Simulation summary

We ran SCAN on AlSc₂La₃O₉ (C2/c, No. 15) and found that its density is 6.05 g/cm³.
When anti-CdI2-type Ta₂C (biaxially strained by +1.6% in the (112̄0) plane) is calculated with DFT (PBEsol), the lowest optical phonon at the zone centre (negative if imaginary) is 116.5 cm⁻¹.
We ran r2SCAN+U on orthorhombic NiHoO₃ and found that its formation energy is -2.6 eV/atom.
We ran r2SCAN+rVV10 on C₁₄H₁₀CoN₈O₂ (C2/m, No. 12) and found that its density is 1.64 g/cm³.
We ran r2SCAN+rVV10 on WTa₃Se₈ (Cm, No. 8) and found that its formation energy is -0.9 eV/atom.
We ran DFT (r2SCAN) on Y3Mg3Rh2Cu (P-62m) and found that its interband ε2 (3 eV) is 10 and its interband ε2 (5 eV) is 4.3.
We ran r2SCAN+rVV10 on GaScTe₃ (Pnma, No. 62) and found that its energy above hull is 0.0 meV/atom, its cohesive energy is 3.87 eV/atom, its density is 5.24 g/cm³ and its formation energy with spin-orbit coupling is -0.911 eV/atom.
When N on Se's site in Mg2ZnSeS2 (Cmc21) is calculated with hybrid DFT (HSE06), the transition level above valence band (+3/+2) is 0.13 eV, the transition level below conduction band (+3/+2) is 3.68 eV, the transition level above valence band (+2/+1) is 0.29 eV, the transition level below conduction band (+2/+1) is 3.52 eV, the transition level above valence band (+1/0) is 0.37 eV and the transition level below conduction band (+1/0) is 3.44 eV.
When CoTi₃Te (P2₁/m, No. 11) is calculated with DFT (r2SCAN), the nearest neighbours (Ti–Co) is 2.20 Å and the nearest neighbours (Ti–Te) is 2.77 Å.
When SnCuLu (P6₃/mmc, No. 194) is calculated with DFT (r2SCAN) (remark: metallic, and in good metals electrons carry most of the heat), the bulk over shear modulus is 1.77, the longitudinal sound speed is 3.94 km/s, the transverse sound speed is 2.24 km/s, the mean sound speed is 2.49 km/s, the Debye temperature is 271 K and the minimum lattice thermal conductivity is 0.63 W/(m K).
We ran r2SCAN+rVV10 on Ga₃InSb₄ (P4̄3m, No. 215) and found that its electron density of states mass is 0.020 m_e, its effective density of conduction states at 300 K is 7.1e+16 per cm³, its distance to the next conduction band is 0.94 eV, its hole mass is 0.30 m_e, its hole density of states mass is 1.0 m_e and its effective density of valence states at 300 K is 2.5e+19 per cm³.
We ran DFT (r2SCAN) on Be2GeSiP4 (I-4) and found that its electron mass (in the ab plane) is 0.34 m_e and its electron mass (along c) is 0.45 m_e.